First-principles data

- In2MnSn2S6 (C2/m): DFT (r2SCAN) (remark: another spin order may be lower) total magnetic moment per formula unit 4.93 μB
- FeY$_6$Sb$_2$ (P$\bar{6}$2m): r2SCAN+rVV10 total magnetic moment per formula unit 0.54 μB
- Sn$_3$AlSb$_3$ (P3m1): r2SCAN+rVV10 total magnetic moment per formula unit 0.00 μB
- Bi$_2$Sb (P$\bar{3}$m1): r2SCAN+rVV10 total magnetic moment per formula unit 0.00 μB
- HfAl$_2$MgN$_4$ (R3m): DFT (r2SCAN) total magnetic moment per formula unit 0.00 μB
- USr$_2$CsO$_5$ (Immm): r2SCAN+U total magnetic moment per formula unit 0.00 μB
- Mg2Ge2As3P (C2): r2SCANh total magnetic moment per formula unit 0.00 μB
- Pd$_2$Co$_5$Ni (P3m1): DFT-PBE (remark: another spin order may be lower) total magnetic moment per formula unit 9.73 μB
- ZrBaN$_2$ (P4/nmm): DFT (r2SCAN) total magnetic moment per formula unit 0.00 μB
- AlAg$_2$Ti (P4/mmm): DFT-PBEsol (remark: another spin order may be lower) total magnetic moment per formula unit 0.87 μB
- Al$_2$Ru$_2$Nd$_2$C (C2/m): HSE03 (remark: another spin order may be lower) total magnetic moment per formula unit 6.35 μB
- Ni$_3$V$_2$Si (R$\bar{3}$m): DFT (r2SCAN) total magnetic moment per formula unit 0.00 μB
- Al$_2$Co$_2$Ti (I4/mmm): DFT (r2SCAN) (remark: another spin order may be lower) total magnetic moment per formula unit 3.29 μB
- SrTl$_2$O$_2$ (R$\bar{3}$m): DFT (r2SCAN) total magnetic moment per formula unit 0.00 μB
- Co$_3$PdGeSi (Pmma): DFT-PBE (remark: another spin order may be lower) total magnetic moment per formula unit 1.46 μB
- Fe$_4$MnV$_5$ (P4/mmm): WC (remark: another spin order may be lower) total magnetic moment per formula unit 2.82 μB